sodium cerate (space group C2/m, No. 12) / r2SCAN / electron mass (along b) 15 m_e / electron mass (along a) 16 m_e
C9H10BF4NO2 (space group P-1) / r2SCAN+rVV10 / electron mass (at 12° from [1−10]) 5.5 m_e / electron mass (at 17° from [11−1]) 6.6 m_e / electron mass (at 13° from [111]) 16 m_e
LiMnGaF₆ (space group P-31c, No. 163) / r2SCAN+U / electron mass (in the ab plane) 0.58 m_e / electron mass (along c) 0.59 m_e
CsNdS4 (space group P4/nbm) / r2SCAN+rVV10 / electron mass (in the ab plane) 0.43 m_e / electron mass (along c) 2.5 m_e
Fr₂HgPdCl₆ (space group I4/mmm, No. 139) / r2SCAN+rVV10 / electron mass (in the ab plane) 2.3 m_e / electron mass (along c) 0.43 m_e
Na2BaNp2O7 (space group I4/mmm) / r2SCAN / electron mass (in the ab plane) 4.0 m_e
V₃O₄F₂ (space group Pc, No. 7) / r2SCAN+U / electron mass (at 11° from the normal to the bc plane) 1.7 m_e / electron mass (along b) 2.5 m_e / electron mass (at 11° from c) 5.9 m_e
CsBaCr₃F₁₂ (space group C2/c, No. 15) / r2SCAN+U / electron mass (along b) 13 m_e / electron mass (along a) 14 m_e
lithium tetrachloroiodate (space group P2₁/c, No. 14) / r2SCAN+rVV10 / electron mass (at 8° from a) 0.33 m_e / electron mass (at 8° from the normal to the ab plane) 2.1 m_e / electron mass (along b) 22 m_e
C₁₄H₄S₁₂ (space group P-1, No. 2) / r2SCAN+rVV10 / electron mass (at 17° from b) 1.5 m_e / electron mass (at 28° from a) 4.1 m_e / electron mass (at 14° from the normal to the ab plane) 17 m_e
Rb₃Dy₃TeS₈ (space group R-3m, No. 166) / r2SCAN+rVV10 / electron mass (in the ab plane) 0.39 m_e / electron mass (along c) 1.5 m_e
CsRb(BH₄)₂ (space group R-3m, No. 166) / r2SCAN / electron mass (in the ab plane) 0.61 m_e / electron mass (along c) 0.64 m_e
La₂CuTiSe₅ (space group Cmc2₁, No. 36) / r2SCAN / electron mass (along a) 1.2 m_e / electron mass (along c) 2.0 m_e / electron mass (along b) 3.9 m_e
C₁₇H₁₀ClF₄N₃ (space group P-1, No. 2) / r2SCAN+rVV10 / electron mass (at 32° from the normal to the bc plane) 9.5 m_e / electron mass (at 15° from [1−11]) 20 m_e / electron mass (at 12° from b) 37 m_e
Rb₃NbTe₂Se₂ (space group Fmm2, No. 42) / r2SCAN+rVV10 / electron mass (along b) 0.72 m_e / electron mass (along a) 1.3 m_e / electron mass (along c) 1.7 m_e
CaLa₂NpN₄ (space group Fmm2, No. 42) / r2SCAN / electron mass (along c) 0.49 m_e / electron mass (along a) 0.55 m_e / electron mass (along b) 6.6 m_e
BaCuCrF₇ (space group C2, No. 5) / r2SCAN+U / electron mass (along b) 13 m_e / electron mass (along c) 23 m_e
K₂EuP₄O₁₂ (space group I-4, No. 82) / r2SCAN / electron mass (in the ab plane) 0.52 m_e / electron mass (along c) 0.56 m_e
Sr₂LaGaO₅ (space group Fmmm, No. 69) / r2SCAN / electron mass (along b) 1.4 m_e / electron mass (along c) 2.0 m_e / electron mass (along a) 7.2 m_e
Fr₃Y(AsO₄)₂ (space group P-3m1, No. 164) / r2SCAN / electron mass (in the ab plane) 0.37 m_e / electron mass (along c) 0.40 m_e
InGeNbO₆ (space group P4₂nm, No. 102) / r2SCAN / electron mass (in the ab plane) 1.4 m_e / electron mass (along c) 0.66 m_e
CsK₂PdO₂ (space group Pnnm, No. 58) / r2SCAN+rVV10 / electron mass (along a) 7.3 m_e / electron mass (along c) 12 m_e / electron mass (along b) 12 m_e
Rb2Te3 (space group Immm) / r2SCAN+rVV10 / electron mass (along a) 0.12 m_e / electron mass (along b) 0.28 m_e / electron mass (along c) 6.1 m_e
Mg₉Si₅ (space group R32, No. 155) / r2SCAN / electron mass (in the ab plane) 0.44 m_e / electron mass (along c) 0.28 m_e
Ca3As2 (space group R-3c) / r2SCAN+rVV10 / electron mass (in the ab plane) 0.32 m_e / electron mass (along c) 0.18 m_e
FrPH (space group P1, No. 1) / r2SCAN+rVV10 / electron mass (at 4° from a) 0.39 m_e / electron mass (at 12° from [01−1]) 0.45 m_e / electron mass (at 12° from [1−1−1]) 0.66 m_e
Y₆PoO₁₂ (space group R-3, No. 148) / r2SCAN / electron mass (in the ab plane) 1.2 m_e / electron mass (along c) 2.1 m_e
K3CeAc2Se6 (space group C2/m) / r2SCAN+rVV10 / electron mass (along a) 16 m_e / electron mass (along b) 16 m_e
CdH₂SeBr₂ (space group Cmc2₁, No. 36) / r2SCAN+rVV10 / electron mass (along c) 0.31 m_e / electron mass (along b) 0.35 m_e / electron mass (along a) 0.39 m_e
Ba5Hf2N6 (space group P-1) / r2SCAN / electron mass (at 19° from [1−10]) 0.50 m_e / electron mass (at 22° from the normal to the bc plane) 0.63 m_e / electron mass (at 17° from c) 0.67 m_e
HgZr2Br4 (space group C2/m) / r2SCAN+rVV10 / electron mass (along b) 0.35 m_e / electron mass (at 23° from [101]) 2.4 m_e / electron mass (at 30° from [10−1]) 15 m_e
Ba₂Ti₆O₁₃ (space group C2/m, No. 12) / r2SCAN+U / electron mass (along b) 2.8 m_e / electron mass (at 4° from a) 11 m_e / electron mass (at 4° from the normal to the ab plane) 21 m_e